Calculated properties

Task: estimate the r2SCAN result for Cd₄SSeTe₂ (Cm).
Answer: electron effective mass m* 0.10 mₑ

Q: What does r²SCAN+rVV10 give for InGeS₃ (C2/m)?
A: The electron effective mass m* is 0.34 mₑ.

Q: What does PBEsol give for CsRbTe₂ (Pmc2₁)?
A: The electron effective mass m* is 0.88 mₑ.

Task: estimate the r2SCAN result for CeAgGe (P6₃mc).
Answer: electron effective mass m* 0.85 mₑ

Q: What does PBEsol+U give for CaMgO₂ (Pmmn)?
A: The electron effective mass m* is 0.37 mₑ.

Task: estimate the r2SCAN result for KMgAlH6 (P312).
Answer: electron effective mass m* 0.51 mₑ

Task: estimate the r²SCAN+rVV10 result for Cs₂BaCeSe₄ (P2/m).
Answer: electron effective mass m* 21.00 mₑ

Q: What does r²SCAN+rVV10 give for C₄H₁₀N₃O₅P (P1̄)?
A: The electron effective mass m* is 4.10 mₑ.

Q: What does r2SCAN give for LiAgHfSe₃ (P2₁/m)?
A: The electron effective mass m* is 1.10 mₑ.

Q: What does r2SCAN give for LaLu2AlO6 (Pmn21)?
A: The electron effective mass m* is 0.47 mₑ.

Q: What does MS1 give for CTe₂ (Pbcn) (external pressure of 0.5 GPa) (remark: doubtful)?
A: The electron effective mass m* is 0.59 mₑ.

Task: estimate the r²SCAN+rVV10 result for CsLiHgTe₂ (I4̄m2).
Answer: electron effective mass m* 0.17 mₑ

Task: estimate the rev-vdW-DF2 result for Sr₄As₂ClBr (P2/m).
Answer: electron effective mass m* 0.24 mₑ

Q: What does PBEsol give for alpha-UCdO₄ (biaxially strained by +4.5% in the (0001) plane, cell otherwise fixed)?
A: The electron effective mass m* is 4.16 mₑ.

Q: What does r2SCAN give for YWB₄ (Pbam)?
A: The electron effective mass m* is 0.52 mₑ.

Task: estimate the r²SCAN+rVV10 result for cubic N₂O₄.
Answer: electron effective mass m* 9.50 mₑ

Task: estimate the LDA result for a freestanding sheet of InGa₂TeSe₂.
Answer: electron effective mass m* 0.15 mₑ

Task: estimate the r²SCAN+rVV10 result for Ge₄Se₉ (Pca2₁).
Answer: electron effective mass m* 0.87 mₑ

Task: estimate the HSE06+D3 result for SiSe2 (I4/mcm).
Answer: electron effective mass m* 0.75 mₑ

Task: estimate the r²SCAN+rVV10 result for beta-KBiP₂Se₆.
Answer: electron effective mass m* 2.30 mₑ

Q: What does r²SCAN+U give for Cu2NiO4 (C2/m)?
A: The electron effective mass m* is 1.60 mₑ.

Q: What does BEEF-vdW give for MgZnSn₂O₆ (R3)?
A: The electron effective mass m* is 0.23 mₑ.

Q: What does rev-vdW-DF2 give for Bi4STe5 (Cm) (+1.5% shear strain between [010] and [001])?
A: The electron effective mass m* is 0.14 mₑ.

Q: What does r2SCAN give for Ag₃GeP₇ (P2₁/m)?
A: The electron effective mass m* is 0.41 mₑ.